First-principles data

Within SevenNet-l3i5 (machine-learned potential), rhombohedral InGa₂BN₄ (space group No. 160) is found to have a cell volume (hexagonal axes, 24 atoms) of 272.0 Å³.
Within PBE, MnFePtCo5 (space group Pmmm) is found to have a cell volume (Z = 1) of 95.61 Å³ and a volume per atom of 11.95 Å³.
tetragonal TeI₄ (space group No. 141) was studied in LDA, where its cell volume (Z = 16) equals 3052 Å³ and its volume per atom equals 38.15 Å³.
Within SevenNet-0 (machine-learned potential), orthorhombic Sc₂TiN₃ (space group No. 65) is found to have a cell volume (24 atoms) of 259.8 Å³ and a volume per atom of 10.82 Å³.